Within r2SCAN, V7S8 (P3121) is found to have a mass density of 4.19 g/cc, an energy above the convex hull of competing phases of 9 meV/atom and a cohesive energy Ec of 5.06 eV atom⁻¹. When it is measured, the density is 4.545 g/cm³ (eliopoulosite, single crystal, from X-ray cell and empirical formula with minor Ni, Fe, Co, Mo, X-ray density).

Within r²SCAN+rVV10, monoclinic ScSrLiTe₃ (P2₁/m, #11) is found to have a formation energy from the elements of -1.54 eV atom⁻¹.

Within HSE06, tetragonal CuPd₂Pt (P4/mmm, #123) is found to have a formation energy from the elements of -0.13 eV atom⁻¹.

K4BiF (Cmcm) was studied in r²SCAN shifted to the HSE06 gap + spin-orbit coupling, where its calculated absorption onset energy minus bandgap equals 0.14 eV, its lowest photon energy with direct absorption coefficient α_dir ≥ 10 μm⁻¹ equals 1.58 eV, its absorption coefficient at 589 nm from direct transitions equals 24 per μm and its theoretical maximum power conversion efficiency of a 0.5 μm thick solar cell from direct absorption equals 14.3 %.